compound  space group  case  theory  result
Sr2Sc2Sb2S  I4/mmm  -  r2SCAN+rVV10  Drude plasma frequency 2.27 eV; rms Fermi velocity ⟨v_F²⟩^(1/2) 2.86 ×10⁵ m/s; bulk resistivity × electron mean free path 30.7 ×10⁻¹⁶ Ω m²; min. plasma freq. 1.38 eV; maximum plasma energy ħω_p 2.60 eV; ρ × λ (best axis) 24.0 ×10⁻¹⁶ Ω m²
Rh2InGe  P21/c  -  r2SCAN+rVV10  net magnetic moment μ 0.00 μ_B/atom
CsBiZnF6  P-31c  -  r2SCAN shifted to the HSE06 gap  real part of the refractive index at 589 nm with the electric field perpendicular to c 1.55; index of refraction along c at a wavelength of 589 nm 1.52
CsScThSe5  Cmcm  -  r2SCAN+rVV10  Cs 5p PDOS per atom integrated over occupied states 6.0; cesium 5p band centre (filled states only, valence band top at zero) -8.12 eV; Sc 3d PDOS per atom integrated over occupied states 1.6; Th 6d PDOS per atom integrated over occupied states 2.4; Th 5f PDOS per atom integrated over occupied states 0.6; thorium 5f band centre (filled states only, valence band top at zero) -1.50 eV
AlHTe  Immm  -  r2SCAN+rVV10  heat of formation -0.16 eV per atom
SrMg5  P6/mmm  neutral Mg-on-Sr antisite, 72-atom cell  r2SCAN  average displacement of first-nearest-neighbor atoms away from the defect site -0.051 Å; greatest distance moved by any host atom 0.234 Å
RuO2  P42/mnm  +3% biaxial strain in the (110) plane, other dimensions held  PBEsol  electron-phonon coupling strength λ 0.749; electron MFP at 300 K 4.101 nm
Hf2SnN  R-3m  -  HISS  mean density of states in a window of roughly ±0.2 eV centred on E_F 0.433 states/eV per atom; mean carrier speed at the Fermi energy 6.754 10⁵ m/s
Pb3SeSI2  Cm  -  r2SCAN+rVV10  theoretical minimum vertical band gap 1.687 eV
SrAg3Ga  I4mm  -  HSE06  mean atomic volume 23.4 Å³/atom
Au8In3  C2/m  -  r2SCAN  G 10.1 GPa; Young modulus 29.4 GPa; ν 0.45; ρ_calc 15.6 g/cc; bulk modulus under hydrostatic loading 87.6 GPa; universal anisotropy factor A_U 15
SrMg2ZnGe  I4mm  -  r2SCAN  reflectivity (450 nm) 51 %; reflectivity (550 nm) 61 %; reflectivity (633 nm) 60 %; reflectivity (650 nm) 59 %
MgGaNOF6  Ima2  -  derived from G0W0 from HSE06  G₀W₀ quasiparticle gap opening relative to HSE06 3.80 eV
Zr2Fe3Ga  P63/mmc  -  r2SCAN  PDOS(E_F) of zirconium 4d orbitals per eV per atom of Zr 0.94; PDOS(E_F) of iron 3d orbitals per eV per atom of Fe 0.64; PDOS(E_F) of gallium 4s orbitals per eV per atom of Ga 0.049; PDOS(E_F) of gallium 4p orbitals per eV per atom of Ga 0.26
ZrTe3  P4/mmm  -  MACE-MPA-0 (machine-learned potential)  lowest ω_opt(Γ) (< 0 if imaginary) -42.01 1/cm
CaSi2S5  I-42d  -  HSE06  theoretical minimum direct band gap 3.51 eV
C15 CaAl2  Fd-3m  -  r2SCAN  DOS at the Fermi level 0.41 per eV per atom
CdZn4Te4S  Imm2  vacancy on the S sublattice (V_S), growth conditions giving the lowest defect formation energy  r2SCAN+rVV10 with HSE06 band edges  defect formation energy with E_F halfway between the VBM and CBM 1.26 eV
FeNi2ZnN  P4/mmm  -  r2SCAN  absorption cross section per unit volume of a small sphere in water from 400 to 700 nm 16 μm²/μm³; absorption cross section per unit volume of a small sphere in water from 700 to 1350 nm 6.6 μm²/μm³
TiTaNb2Mo4  R-3m  -  rVV10  theoretical energy gap 0.00 eV
MoAs2  C2/m  10 GPa  PBEsol  compression modulus 202 GPa
NiMnTeS  R3m  -  r2SCAN+rVV10  DOS at the Fermi level 0.41 per eV per atom
hexagonal YGa2(0001) with a tetragonal NbPd3(112) overlayer  -  -  r2SCAN+rVV10  ideal work of separation (W_sep) 3.15 J/m^2; minimum distance across the interface d_min 2.43 Å; ΔΦ (film relative to the substrate) 0.59 eV
KRbMg2Ag2Te4  C222  -  HSE06  highest phonon frequency at q = 0 for the cell used in the calculation 251.7 1/cm; RbMgAgTe2–KMgAgTe2 mixing energy (I-4m2 endmembers as reference) 0.724 meV/atom
Rb3In(IO3)6  P-1  -  r2SCAN  n-type DOS effective mass 1.4 m₀; CB effective density of states at 300 K 4.3e+19 cm⁻³; energy of the next conduction band above the lowest one 0.28 eV; valence-band hole effective mass 1.5 m₀; hole density-of-states effective mass 2.4 m₀; N_v at 300 K 9.2e+19 cm⁻³
Sc3Co2Al  P4/mmm  -  r2SCAN  G 64.0 GPa; Young modulus 156 GPa; ν 0.22; ρ_calc 4.57 g/cc; bulk modulus under hydrostatic loading 91.7 GPa; universal anisotropy factor A_U 0.24
1T-TiSe2  P-3m1  neutral vacancy on the Se sublattice (V_Se), Se-rich regime  r2SCAN+rVV10  unrelaxed defect formation energy 3.07 eV
BaIr2BP  I4mm  -  r2SCAN  absorption cross section per unit volume of a small sphere in water from 400 to 700 nm 15 μm²/μm³; absorption cross section per unit volume of a small sphere in water from 700 to 1350 nm 5.9 μm²/μm³
Ca2LaMoO6  P-1  -  r2SCAN+U  La 5d PDOS per atom integrated over occupied states 1.2; lanthanum 5d band centre (filled states only, valence band top at zero) -3.81 eV; La 4f PDOS per atom integrated over occupied states 0.2; lanthanum 4f band centre (filled states only, valence band top at zero) -2.76 eV; Mo 4d PDOS per atom integrated over occupied states 3.5; molybdenum 4d band centre (filled states only, valence band top at zero) -4.72 eV
PdPtTe3  R-3m  -  r2SCAN+rVV10  CIELAB lightness L* 86; color coordinate a* -2; CIELAB b* 7; chroma in the CIE L*a*b* colour space 7
C8H6AgN3O2  P21/c  -  r2SCAN+rVV10  single-crystal elastic constant C11 29.4 GPa; single-crystal elastic constant C12 12.4 GPa; single-crystal elastic constant C13 14.3 GPa; single-crystal elastic constant C22 18.4 GPa; single-crystal elastic constant C23 21.6 GPa; single-crystal elastic constant C33 31.6 GPa
TaVGe  P4/nmm  -  r2SCAN  bare conduction-electron plasma energy E_p 3.53 eV; lowest of the three principal unscreened plasma energies 3.42 eV; first (lowest) plasmon energy 20.46 eV; percentage of solar radiation absorbed by an opaque slab 42 %; fraction of daylight transmitted by a 10-nm-thick film 18 %; width of the photon-energy range with hyperbolic dispersion 0.00 eV